ZrTiSiGeTe2 (Pmm2, No. 25); DFT-LDA; unit cell volume (6 atoms): 118.6 Å³
Bi2In2Se5 (P-3m1, No. 164); r2SCAN+rVV10; unit-cell volume (9 atoms): 244.3 Å³
Cu2Mg(BO3)2 (Pnnm, No. 58); r2SCAN meta-GGA; conventional cell volume (Z = 2): 205.3 Å³
PdGaO2 (R-3m, No. 166); r2SCAN meta-GGA; unit cell volume (hexagonal axes): 135.4 Å³; number of formula units Z: 3